Q: What does r2SCAN meta-GGA give for Pd solute in Cu?
A: The slope of the stacking-fault energy is 0.920 mJ/m² per at.%, the stacking-fault energy of the pure metal is 51.1 mJ/m² and the volume added per dissolved atom is 4.03 Å³.

Q: What does r2SCAN meta-GGA give for Rh2HfGe (Cmcm)?
A: The interband ε2 (3 eV) is 13 and the interband ε2 (5 eV) is 13.

Task: estimate the MACE-MPA-0 (machine-learned potential) result for ZnY2O4 (Fd-3m).
Answer: longitudinal speed of sound in a polycrystal 6.428 km/s, transverse speed of sound in a polycrystal 3.439 km/s and elastic Debye temperature 467.2 K

Q: What does r2SCAN meta-GGA give for SrIr2In5 (Immm)?
A: The nearest neighbours (Ir–In) is 2.60 Å and the nearest neighbours (Sr–In) is 3.62 Å.

Task: estimate the r2SCAN meta-GGA result for MoGeO2 (C2/m) ((010) in-plane biaxial strain of -2%).
Answer: lattice constant a 4.753 Å, lattice constant b 2.838 Å, lattice constant c 6.966 Å, density 7.280 g/cm³, mean distance to the nearest neighbour 2.063 Å and shortest distance from Mo to its first shell of neighbours 2.092 Å

Task: estimate the r2SCAN meta-GGA result for AgCu2SnF8 (C2/m).
Answer: states at Fermi level with spin-orbit coupling 0.51 per eV per atom

Q: What does r2SCAN meta-GGA give for W2Ru3Ga (P4/mmm)?
A: The states at the Fermi level is 0.73 per eV per atom.

Q: What does PET-MAD-S 1.6 (machine-learned potential) give for Ca3Al2As4 (C2/c) ((010) in-plane biaxial strain of +2.4%)?
A: The lowest optical phonon at the zone centre (negative if imaginary) is 57.84 cm⁻¹.

Task: estimate the r2SCAN meta-GGA result for alpha-quartz-type GaAsO4 (P3121).
Answer: thermal expansion at 300 K (a) 13.2 ppm/K, thermal expansion at 300 K (b) 13.2 ppm/K and thermal expansion at 300 K (c) 0.7 ppm/K

Q: What does r2SCAN meta-GGA give for LaHfCo (P4/nmm)?
A: The net magnetic moment is 0.00 μB per atom.

Q: What does r2SCAN with spin–orbit coupling give for NiPd5 (P4/mmm)?
A: The orbital moments (spins along c, Ni) is 0.071 μB and the orbital moments (spins along a, Ni) is 0.068 μB.

Q: What does rVV10 give for HfZrSnS6 (R3) (at 0.5 GPa)?
A: The lowest optical phonon at the zone centre (negative if imaginary) is 39.91 cm⁻¹.

Q: What does r2SCAN with HSE06 band edges give for Ba on La's site in Ba2LaTaO6 (C2/m)?
A: The transition level above valence band (+1/0) is 0.81 eV and the transition level below conduction band (+1/0) is 4.28 eV.

Q: What does r2SCAN meta-GGA give for BaIn2Te2Se2 (Cccm)?
A: The density is 5.17 g/cm³, the energy above competing phases is 16 meV/atom and the cohesive energy is 3.46 eV/atom.

Task: estimate the r2SCAN+rVV10 result for a random alloy of AgInTe0.5Se1.5 (I-42d).
Answer: volume 28.9 Å³ per atom

Q: What does r2SCAN meta-GGA give for Ba3Ga8 (Immm)?
A: The mean Bader basin volume (Ba) is 28.1 Å³ and the mean Bader basin volume (Ga) is 25.0 Å³.

Task: estimate the DFT (PBEsol) result for Ga5PAs3Sb (R3m).
Answer: lowest optical phonon at the zone centre (negative if imaginary) 37.65 cm⁻¹, mean lattice thermal conductivity at 300 K 18.92 W/(m K), lattice thermal conductivity across the c axis at 300 K 21.96 W/(m K) and mean lattice thermal conductivity at 300 K with a single isotope of each element 19.27 W/(m K)

Q: What does r2SCAN meta-GGA give for Pd4Ag4Au (I4/mmm)?
A: The interband ε2 (0.5 eV) is 41, the interband ε2 (0.75 eV) is 25, the interband ε2 (1 eV) is 21, the interband ε2 (1.25 eV) is 22, the interband ε2 (1.5 eV) is 20 and the interband ε2 (2 eV) is 17.

Q: What does r2SCAN meta-GGA give for La3CS2 (Fddd)?
A: The theoretical band gap is 0.00 eV.

Task: estimate the DFT (PBEsol) result for La3CuO6 (P2/m) (remark: doubtful).
Answer: mean electron effective mass 2.46 electron masses

In experiments on Fe2O(PO4) (Pnma), the density is 4.18 g/cm³ (single crystal, direct density measurement).
Q: What does r2SCAN meta-GGA give for β-Fe2O(PO4) (I41/amd)?
A: The energy above hull is 0.0 meV/atom, the cohesive energy is 5.37 eV/atom and the density is 4.14 g/cm³.

Q: What does PET-OMat-S (machine-learned potential) give for Hg2SnPbP4 (I-4) (remark: without LO-TO splitting)?
A: The highest zone-center phonon frequency is 310 cm⁻¹.

Q: What does r2SCAN meta-GGA give for the (110) facet of NdIO5 (C2/c) (remark: may be polar)?
A: The surface energy is 0.90 J/m².

Q: What does r2SCAN+rVV10 with HSE06 band edges give for Te on Al's site in LiAlTe2 (I-42d)?
A: The transition level above valence band (-1/-2) is 2.44 eV, the transition level below conduction band (-1/-2) is 0.64 eV, the transition level above valence band (-2/-3) is 2.67 eV and the transition level below conduction band (-2/-3) is 0.41 eV.